Q: What does BLYP give for γ-CuI (F-43m)?
A: The energy of formation is -0.2 eV/atom.
In experiments on it, the formation enthalpy is -67.8 kJ/mol (marshite, 298 K).

Task: estimate the DFT-r2SCAN result for the barium aluminum neptunium oxide BaAlNpO6 (P312).
Answer: computed least direct gap 1.37 eV and computed band gap with spin-orbit coupling 0.95 eV

Task: estimate the DFT-HSE06 result for an intermetallic V2Ni13(010) slab (P-1) (film thickness 11.4 Å).
Answer: density of states within about 0.2 eV of the Fermi level 0.595 states/eV per atom

Q: What does r²SCAN+SOC give for ZnSnP2O7 (P-1)?
A: The valence spin splitting is 0.00 meV, the valence spin splitting coefficient α is 0.00 eV Å, the conduction spin splitting is 0.00 meV and the conduction spin splitting coefficient α is 0.00 eV Å.

Q: What does r²SCAN with HSE06 band edges give for Ta3Au in contact with InGaP2(110) (remark: this method failed its lab check)?
A: The electron barrier is 0.64 eV and the hole barrier is 1.09 eV.

Task: estimate the DFT-r2SCAN result for the 99Ru Mössbauer spectrum of intermetallic HfRuPdGa (I-4m2).
Answer: isomer shift against Ru metal (Ru) -0.38 mm/s, quadrupole coupling (Ru) 0.20 mm/s, field gradient Vzz (Ru) 2.53 ×10²¹ V/m² and field gradient's asymmetry (Ru) 0.00

Q: What does DFT-r2SCAN give for intermetallic ScPt2 (Pnma)?
A: The reflectance (450 nm) is 48 %, the reflectance (550 nm) is 52 %, the reflectance (633 nm) is 55 % and the reflectance (650 nm) is 56 %.

Task: estimate the DFT-r2SCAN result for intermetallic CaTa2Rh3 (P4/mmm).
Answer: unscreened plasma energy of free electrons 3.65 eV, least unscreened plasma energy over polarisations 1.79 eV, lowest plasmon 12.14 eV, sunlight absorbed by an opaque piece 45 %, daylight through a 10 nm film 27 % and width of hyperbolic range 0.00 eV

Task: estimate the r²SCAN+rVV10 result for C9H13NO5 (P-1).
Answer: computed least direct gap 3.55 eV

Q: What does DFT-r2SCAN give for Ca2NbO3N (Cmc21)?
A: The electronic permittivity is 4.46, the ionic permittivity is 10.2, the refractive index is 2.11, the birefringence is 0.211, the reflectance below the gap is 0.128 and the electronic polarisability is 12.6 Å³ per formula unit.

Task: estimate the DFT-r2SCAN result for the beryllium magnesium selenide BeMg4Se5 (I-4).
Answer: hole mass (harmonic mean over directions) 0.528 m_e

Q: What does DFT-PBEsol give for the barium yttrium gold telluride BaYAuTe3 (P21/m)?
A: The energy of formation is -1.2 eV/atom.

Task: estimate the r²SCAN with hybrid band edges result for amorphous Ga0.9La0.1O1.5 on GaN (remark: a learned potential made the glass).
Answer: hole barrier 1.162 eV

Task: estimate the DFT-r2SCAN result for SrNi2Al9 (P6/mmm).
Answer: resistivity at 300 K (a) 24 μΩ cm and resistivity at 300 K (c) 15 μΩ cm

Q: What does DFT-r2SCAN give for CaSnTeO6 (P312) ([1-100] axis strained uniaxially by +3%)?
A: The hole mass (harmonic mean over directions) is 3.475 m_e, the energy relative to the unstrained cell is 6.650 meV/atom and the uniaxial stress, positive in tension is 5.462 GPa.

Q: What does DFT-r2SCAN give for Tl3YAs2O6 (P-3m1)?
A: The hole mass (in the ab plane) is 2.1 m_e and the hole mass (along c) is 0.63 m_e.

Task: estimate the r²SCAN+rVV10 result for ThSbTe (P4/nmm).
Answer: bulk modulus 76 GPa

Q: What does DFT-r2SCAN give for intermetallic CoAg (R-3m) (+1.6% (0001) biaxial strain)?
A: The mean in-plane stress, positive in tension is 4.997 GPa.

Task: estimate the DFT-r2SCAN result for intermetallic ScMgPt6 (P4/mmm).
Answer: states at the Fermi level 0.82 per eV per atom

Q: What does DD-r²SCANH give for Ruddlesden-Popper strontium orthotitanate (shear strain of +2.4% between the [110] and [001] directions)?
A: The computed smallest direct gap is 4.441 eV.

Task: estimate the MS2 result for the cesium potassium vanadium bromide Cs2KVBr6 (Fm-3m) (at the lattice parameters of Cs2KVCl6) (remark: doubtful: the average over energy may be far from the value at the Fermi level itself, and can even change the other way).
Answer: density of states within about 0.2 eV of the Fermi level 0.726 states/eV per atom

Q: What does r²SCAN+rVV10 give for TlSrSeCl (R3m)?
A: The mean Bader charge (Tl) is 0.53 e, the mean Bader charge (Sr) is 1.54 e, the mean Bader charge (Se) is -1.23 e and the mean Bader charge (Cl) is -0.84 e.

Q: What does r²SCAN+SOC give for intermetallic CaMg2Bi2 (P-3m1) (remark: The undoped crystal's own electrons and holes change the coefficient by 10 μV/K or more up to 10¹⁸ per cm³ at 600 K and up to 10¹⁹ at 900 K, and the second set's often at heavier doping and lower temperature too. Those values hang on the gap, and on giving electrons and holes the same relaxation time. r2SCAN usually makes a gap too narrow. HSE06 gives these bands a gap of 0.51 eV)?
A: The undoped conductivity over relaxation time (a, 300 K) is 0.00010 ×10¹⁸ per Ω m s, the undoped conductivity over relaxation time (a, 600 K) is 0.047 ×10¹⁸ per Ω m s, the undoped conductivity over relaxation time (a, 900 K) is 0.48 ×10¹⁸ per Ω m s, the undoped conductivity over relaxation time (c, 300 K) is 0.00014 ×10¹⁸ per Ω m s, the undoped conductivity over relaxation time (c, 600 K) is 0.041 ×10¹⁸ per Ω m s and the undoped conductivity over relaxation time (c, 900 K) is 0.35 ×10¹⁸ per Ω m s.

Task: estimate the DFT (LDA) result for Ge3Si2C (I-4m2) (+1% (001) biaxial strain, out-of-plane dimension fixed).
Answer: density of states within about 0.2 eV of the Fermi level 0.041 states/eV per atom

Q: What does DFT-r2SCAN give for the sodium calcium indium phosphide Na3Ca3InP4 (P63mc)?
A: The refractive indices for light polarised (across c) is 2.522 and the refractive indices for light polarised (along c) is 2.656.

Q: What does DFT-r2SCAN give for CuGaF6 (R-3) (at 300 K)?
A: The cubic forces at classical thermal displacements percent of harmonic is 19, the four phonon percent of heat carrying phonons scattering is 6 and the tunnelling percent of conductivity is 3.

Q: What does r²SCAN+rVV10 give for a cubic Rh(110)/trigonal Si3N4(10-10) junction (remark: this method failed a lab check: work of separation)?
A: The work of separation is 3.06 J/m².

Task: estimate the DFT-r2SCAN result for the titanium tantalum carbide TiTa5C3 (C2/m).
Answer: density 13.18 g/cm³, energy above competing phases 115 meV/atom, cohesive energy 8.07 eV/atom and states at Fermi level 0.42 per eV per atom

Task: estimate the r²SCAN+U result for the francium neptunium oxide Fr4NpO5 (I4).
Answer: nearest neighbours (Np–O) 2.00 Å and nearest neighbours (Fr–O) 3.02 Å

Task: estimate the DFT-r2SCAN result for Y2RuPt3Ga4 (P-4m2).
Answer: states at Fermi level with spin-orbit coupling 0.41 per eV per atom

Task: estimate the r²SCAN+rVV10 shifted to the HSE06 gap result for C32H32CuN2O10 (P-1).
Answer: refractive index at long wavelengths 1.75, electronic permittivity 3.05, refractive index at 589 nm 1.80, birefringence at long wavelengths 0.316, birefringence at 589 nm 0.379 and Abbe number 20

Q: What does DFT-r2SCAN give for an IrSiSe(100) slab (P21/c) (Se termination above Ir, from the bulk band edges)?
A: The surface ionization energy is 5.6 eV.